{"formula": "trigonal BaMg₂As₂ (0001) with a titanium disilicide (111) [Fddd] overlayer", "xc": "r2SCAN+rVV10", "shortest nearest-neighbor distance across the interface [Å]": 2.50, "interfacial dipole energy [eV]": 1.40}